| Formula | Symmetry | Case | Method | Remark | Result |
|---|---|---|---|---|---|
| Y2IrGe | P21/m | - | r²SCAN | - | elastic stiffness constant C11 139 GPa; elastic stiffness constant C12 88.4 GPa; elastic stiffness constant C13 57.7 GPa; elastic stiffness constant C22 128 GPa; elastic stiffness constant C23 96.6 GPa; elastic stiffness constant C33 123 GPa |
| calcium zirconium molybdenum oxide (Ca2ZrMoO6) | P21/c | - | r2SCAN+U | - | rate of change of the band gap with pressure -4.0 meV/GPa; calculated dE_g/d ln V 0.69 eV; calculated logarithmic volume derivative of the minimum direct bandgap 0.41 eV; d ln M/d ln V 0.19; hydrostatic bulk modulus 170 GPa |
| Br4 Cl8 K6 Pd3 | Amm2 | - | r2SCAN+rVV10 | - | splitting of the top two valence bands 0.14 eV |
| O6 Pb1 Sb1 Ta1 | P-31c | - | r2SCAN shifted to the HSE06 gap | - | refractive index in the long-wavelength limit 2.07; high-frequency relative permittivity 4.27; real refractive index (589 nm) 2.12; zero-frequency electronic birefringence Δn(0) 0.049; birefringence Δn at 589 nm 0.048; Abbe number 25 |
| PdO2 | Pnnm | gap: G0W0, wavelength: 248, thickness: 500 | r2SCAN+rVV10 with independent particles and G0W0's gap, where absorption reaches 1 per μm | by direct transitions alone, 0.39 eV above the indirect gap | threshold energy hν for an absorption coefficient of 1 per micron 1.27 eV |
| MgMoN2 | P63/mmc | Li on Mg's site | r2SCAN with HSE06 band edges | Its formation energy is below zero at every Fermi level, so either the crystal takes up this defect in bulk, or a competing phase that would limit it isn't listed | transition level ε(0/-1) measured from the VBM 0.03 eV; transition level ε(0/-1) measured down from the CBM 1.22 eV |
| As1 Co1 Ge1 | P21/c | - | HSE | - | magnitude of the largest Co magnetic moment within atomic spheres 0.77 Bohr magnetons |
| Dy2Fe12Al5 | R3m | - | r²SCAN | 4f moments left out | largest local moment 2.77 Bohr magnetons; saturation magnetization 1.24 T; magnitude of the spin polarisation of the Fermi-level density of states 29 %; FM stabilisation energy against the most favourable competing order 56 meV per magnetic atom |
| Hf-Ta-Ga compound HfTaGa | Fmmm | - | r²SCAN | - | ρλ figure of merit along the worst transport axis 35.1 ×10⁻¹⁶ Ω m² |
| yttrium iridium phosphide (YIr2P) | I41/amd | - | r²SCAN | - | interband contribution to ε_2 at 0.5 eV 33; interband contribution to ε_2 at 0.75 eV 28; interband contribution to ε_2 at 1 eV 21; interband contribution to ε_2 at 1.25 eV 25; interband contribution to ε_2 at 1.5 eV 21; interband contribution to ε_2 at 2 eV 20 |
| Ni-Cu compound Ni3Cu7 | C2/m | - | r²SCAN | - | distance between the nearest nickel and copper atoms 2.47 Å; smallest copper–copper separation d_min 2.50 Å |
| Ca-Pd-Zn-Al compound Ca2Pd2ZnAl | Ibam | - | r²SCAN | - | orbital-resolved DOS at E_F for Ca 3d (eV⁻¹ per Ca atom) 0.44; orbital-resolved DOS at E_F for Pd 4d (eV⁻¹ per Pd atom) 0.17; orbital-resolved DOS at E_F for Zn 3d (eV⁻¹ per Zn atom) 0.008; orbital-resolved DOS at E_F for Al 3p (eV⁻¹ per Al atom) 0.69 |
| hafnium zirconium oxide (HfZr2O6) | P-3m1 | - | LAK | doubtful: it includes the strain energy of another functional's geometry | ΔH_f -3.78 eV atom⁻¹ |
| yttrium phosphide (YP7) | P21/c | p-type carriers | HSE06 with spin–orbit coupling | - | thermopower S with 1e+18 carriers/cm³ at 900 K 588 uV/K; thermopower S with 1e+19 carriers/cm³ at 900 K 497 uV/K; thermopower S with 1e+20 carriers/cm³ at 900 K 301 uV/K; thermopower S with 1e+21 carriers/cm³ at 900 K 115 uV/K |
| Mg3 P1 Sb1 | R3c | - | r²SCAN | - | magnetization M 0.00 μ_B/atom |
| zirconium vanadium boride (ZrVB4) | Pbam | - | r²SCAN | - | magnetization M 0.00 μ_B/atom |
| Hf2CuPd | P21/m | 4 + 4 superlattice | r²SCAN | - | cell volume per atom 17.4 Å³/atom |
| hafnium silicate (110) (I41/amd) grown on gadolinium niobate (010) (C2/c) | - | - | r2SCAN+rVV10 with HSE06 band edges | 4f levels left out | hole barrier from the film into the substrate -0.44 eV; electron barrier from the substrate into the film 1.67 eV |
| CuGaAl | P42/mmc | - | r²SCAN | - | interband contribution to ε_2 at 3 eV 14; interband contribution to ε_2 at 5 eV 5.7 |
| platinum vanadium telluride (PtVTe2) | P21/c | - | r2SCAN+rVV10 | - | mean net atomic charge of Pt from Bader analysis -0.86 e; mean net atomic charge of V from Bader analysis 1.21 e; mean net atomic charge of Te from Bader analysis -0.17 e |
| Cu-Au-Zn compound Cu6Au3Zn | P21/m | - | r²SCAN | - | smallest copper–copper separation d_min 2.50 Å; distance between the nearest copper and zinc atoms 2.58 Å; distance between the nearest copper and gold atoms 2.60 Å |
| rubidium silver neptunium oxide (Rb2AgNp3O12) | R-3m | - | HSE | - | calculated bandgap energy 2.53 eV |
| yttrium palladium silicide (Y6PdSi2) | P-62m | - | r²SCAN | - | average Bader volume of Y 19.6 Å³; average Bader volume of Pd 38.2 Å³; average Bader volume of Si 37.2 Å³ |
| La-Fe-Au compound La3FeAu | C2/m | - | r²SCAN | - | avg. spin mag. moment per Fe integration sphere 2.51 Bohr magnetons |